Crystal, Space group, Theory, Result
orthorhombic Hf2ZrNi3Ga3, "Amm2, no. 38", r2SCAN, volume of the conventional unit cell 274.3 Å³; number of formula units Z 2
rhombohedral Bi2MnTe4, "R-3m, no. 166", r²SCAN+rVV10, "volume of the conventional unit cell (hexagonal axes, Z = 3) 671.4 Å³; volume per atom 31.97 Å³"
orthorhombic In2Al2NAs3, "Amm2, no. 38", r²SCAN-L, volume of the conventional unit cell 350.4 Å³; number of formula units Z 2; volume per atom 21.90 Å³
Sc2MgO, R-3m, PBEsol, volume of the conventional unit cell (hexagonal axes) 202.2 Å³; number of atoms in the cell 12; volume per atom 16.85 Å³
monoclinic TiSeI, "P21/c, no. 14", r²SCAN+rVV10, volume of the conventional unit cell (12 atoms) 329.9 Å³; volume per atom 27.49 Å³
triclinic AgOF, "P-1, no. 2", r2SCAN, volume of the conventional unit cell (Z = 2) 89.82 Å³; volume per atom 14.97 Å³
L12 CrPt3, "Pm-3m, no. 221", MS2, volume of the conventional unit cell (Z = 1) 57.60 Å³
CdO, Fm-3m, PET-OMat-S (machine-learned potential), volume of the conventional unit cell 109.5 Å³; number of atoms in the cell 8
hexagonal Ti3Al3C5, "P63/mmc, no. 194", r2SCAN, volume of the conventional unit cell (Z = 2) 234.0 Å³
Pt2Tl3, P-3m1, AM05, volume of the conventional unit cell (5 atoms) 109.4 Å³
cubic Cs2KMoF6, "Fm-3m, no. 225", r²SCAN+U, volume of the conventional unit cell 783.6 Å³; number of formula units Z 4; volume per atom 19.59 Å³
orthorhombic Ag2CdGeS2Te2, "Fmm2, no. 42", r²SCAN+SOC, volume of the conventional unit cell 875.4 Å³; number of formula units Z 4; volume per atom 27.36 Å³
rhombohedral In2Ga2BSb5, "R3m, no. 160", r2SCAN, "volume of the conventional unit cell (hexagonal axes, 30 atoms) 877.7 Å³"
millerite (NiS), -, r2SCAN, volume of the conventional unit cell (hexagonal axes) 251.1 Å³; number of atoms in the cell 18
ScInN2, R3m, vdW-DF-cx, volume of the conventional unit cell (hexagonal axes) 181.3 Å³; number of formula units Z 3; volume per atom 15.11 Å³
orthorhombic Li7Cu, "Fmmm, no. 69", HSE12, volume of the conventional unit cell 575.1 Å³; number of formula units Z 4; volume per atom 17.97 Å³